DFT results

Ba3SrRh4Co4Sn8 [I4mm] was studied in GGA-PBEsol, where its unit cell volume equals 855.7 Å³ and its number of formula units Z equals 2.